{"compound": "In2Se3-tet/PtSTe bilayer", "method": "r2SCAN+rVV10", "interlayer binding energy per unit area [meV/Å²]": 13.33, "van der Waals gap [Å]": 3.692, "interface dipole Δ [eV]": 0.028}
{"compound": "Mg2Ni2Cu", "space_group": "P4/mbm", "method": "r2SCAN", "C_abs/V of a small sphere in water (400–700 nm) [μm²/μm³]": 15, "C_abs/V of a small sphere in water (700–1350 nm) [μm²/μm³]": 5.8}
{"compound": "Au2Ga2S3Te", "space_group": "C2", "method": "HSE06", "effective mass of electrons [m_e]": 0.17}
{"compound": "C8H15N3O2S", "space_group": "P-1", "method": "r2SCAN+rVV10", "heat of formation [eV atom⁻¹]": -0.30}
{"compound": "Ba6Sc2Al4O15", "space_group": "P2/c", "system": "Mg atom occupying an Al lattice site, 4g (0.25, 0.25, 0.05)", "method": "r2SCAN with HSE06 band edges", "remark": "further charges may be stable", "emission FWHM at 300 K for electron capture in charge state 0 [eV]": 0.67}
{"compound": "Rh7Sb", "space_group": "Fm-3m", "method": "r2SCAN", "reflectance dip wavelength [nm]": 420, "reflectance at the local minimum of the reflection spectrum [%]": 61}
{"compound": "PdBr2", "space_group": "C2/c", "system": "p-type transport", "method": "r2SCAN + SOC", "remark": "The undoped crystal's own electrons and holes change the coefficient by 10 μV/K or more up to 10¹⁸ per cm³ at 600 K and up to 10¹⁹ at 900 K, and the second set's often at heavier doping and lower temperature too. Those values, of which some even have their sign reversed, hang on the gap, and on giving electrons and holes the same relaxation time. r2SCAN usually makes a gap too narrow. HSE06 gives these bands a gap of 1.84 eV", "maximum PF/τ at 300 K with a Seebeck coefficient of at least 100 μV/K in magnitude [×10¹⁰ W/(m K² s)]": 8.9}
{"compound": "hexagonal GaS(0001)/monoclinic AlNbO4(001) interface", "method": "r2SCAN+rVV10", "interfacial work of separation [J/m²]": 0.298, "minimum interfacial distance [Å]": 3.17, "interface dipole Δ [eV]": -0.190}
{"compound": "Ga5N3PAs", "space_group": "Imm2", "method": "HLE17", "density of states within about 0.2 eV of the Fermi energy [states/eV per atom]": 0.055}
{"compound": "BaMnSnSe4", "space_group": "Fdd2", "method": "r2SCAN+rVV10", "effective mass of electrons [m_e]": 2.00}
{"compound": "LaPd2O4", "space_group": "I4_1/a", "method": "r2SCAN", "remark": "the magnetic order is undecided", "maximum on-site magnetic moment [μB]": 0.12, "saturation magnetic polarisation J_s [T]": 0.06, "absolute DOS spin polarization at E_F [%]": 28, "FM stabilisation energy against the most favourable competing order [meV per magnetic atom]": 3}
{"compound": "Ba2ScTeO6", "space_group": "Fm-3m", "method": "r2SCAN", "Re(ε) at 633 nm": 3.4, "imaginary part of the dielectric function at 633 nm": 0.08}
{"compound": "Cu2SiSe3", "space_group": "Cc", "system": "p-type transport", "method": "r2SCAN + SOC", "remark": "The undoped crystal's own electrons and holes change the coefficient by 10 μV/K or more up to 10¹⁸ per cm³ at 600 K and up to 10¹⁹ at 900 K, and the second set's often at heavier doping and lower temperature too. Those values, of which some even have their sign reversed, hang on the gap, and on giving electrons and holes the same relaxation time. r2SCAN usually makes a gap too narrow. HSE06 gives these bands a gap of 1.37 eV", "thermopower at 300 K for a doping level of 1e+18 cm⁻³ [μV K⁻¹]": 540, "thermopower at 300 K for a doping level of 1e+19 cm⁻³ [μV K⁻¹]": 347, "thermopower at 300 K for a doping level of 1e+20 cm⁻³ [μV K⁻¹]": 179, "thermopower at 300 K for a doping level of 1e+21 cm⁻³ [μV K⁻¹]": 65}
{"compound": "MgOs2O6", "space_group": "Pnn2", "system": "(100) surface", "method": "r2SCAN", "γ_surf [J/m²]": 1.14}
{"compound": "Ca2Au3ZnGa4", "space_group": "P-4m2", "method": "r2SCAN", "intraband plasma frequency [eV]": 6.01, "√⟨v_F²⟩ [×10⁵ m/s]": 8.41, "ρλ [×10⁻¹⁶ Ω m²]": 11.7, "lowest Drude plasma frequency [eV]": 5.38, "maximum plasma frequency [eV]": 6.30, "ρ_0λ along the best axis [×10⁻¹⁶ Ω m²]": 10.3}
{"compound": "LiTaFeGe", "space_group": "F-43m", "method": "r2SCAN", "effective mass of electrons [m_e]": 0.45}
{"compound": "SrMg11Ag", "space_group": "C2/m", "method": "r2SCAN", "minimum Mg–Ag interatomic distance [Å]": 2.89, "nearest-neighbour Mg–Mg distance [Å]": 2.89, "minimum Sr–Mg interatomic distance [Å]": 3.65}
{"compound": "ZrFe2GeC", "space_group": "Cmcm", "method": "r2SCAN", "occupation n_4p per Ge atom": 3.2, "DOS-weighted average of E − E_F over occupied Ge 4p states [eV]": -3.99, "occupation n_2p per C atom": 3.4, "DOS-weighted average of E − E_F over occupied C 2p states [eV]": -4.24}
{"compound": "B2 CoAl", "system": "+3.6% shear, axes [110] and [001]", "method": "PET-MAD-S 1.6 (machine-learned potential)", "remark": "without LO-TO splitting", "top zone-centre optical mode [cm-1]": 380}
{"compound": "YRhBi2", "space_group": "I4/mmm", "method": "r2SCAN+rVV10", "K_0 [GPa]": 76}
{"compound": "RbCeGaS4", "space_group": "P2_1/m", "method": "r2SCAN+rVV10", "electron effective mass along [100] [m_e]": 21, "b-axis electron effective mass [m_e]": 35}
{"compound": "BaTa2As2O11", "space_group": "R-3m", "system": "(11-20) in-plane biaxial strain of +1.2%", "method": "PBEsol", "average volume per atom [Å³/atom]": 15.7}
{"compound": "Cs2ZnPbCl6", "space_group": "Fm-3m", "method": "r2SCAN", "orientationally averaged effective hole mass (harmonic average) [m_e]": 0.660}
{"compound": "La2SnBi5", "space_group": "Cmmm", "method": "r2SCAN+rVV10", "Re(ε) at 633 nm": -14, "imaginary part of the dielectric function at 633 nm": 24}